| Crystal | Space group | Theory | Remark | Result |
|---|---|---|---|---|
| Ba3Ir2O9 | R-3c | r2SCAN | without scattering by spins | lattice thermal conductivity along a at 300 K by the Boltzmann equation in r2SCAN 2.05 W/(m K); lattice thermal conductivity along b at 300 K by the Boltzmann equation in r2SCAN 2.05 W/(m K); lattice thermal conductivity along c at 300 K by the Boltzmann equation in r2SCAN 1.96 W/(m K); mean lattice thermal conductivity with one isotope of each element at 300 K by the Boltzmann equation in r2SCAN 2.03 W/(m K); lattice thermal conductivity in its best direction at 300 K by the Boltzmann equation in r2SCAN 2.05 W/(m K) |
| tetragonal GaP3N6 | I-42d, #122 | r2SCAN | - | lattice thermal conductivity along a at 300 K by the Boltzmann equation in r2SCAN 38.81 W/(m K); lattice thermal conductivity along b at 300 K by the Boltzmann equation in r2SCAN 38.81 W/(m K); lattice thermal conductivity along c at 300 K by the Boltzmann equation in r2SCAN 34.72 W/(m K); free path beyond which half of the heat is carried at 300 K by the Boltzmann equation in r2SCAN 215.7 nm; mean lattice thermal conductivity with one isotope of each element at 300 K by the Boltzmann equation in r2SCAN 38.23 W/(m K); share of the heat-carrying phonons' scattering that is by four-phonon collisions at 300 K by the Boltzmann equation in r2SCAN 2.4 % |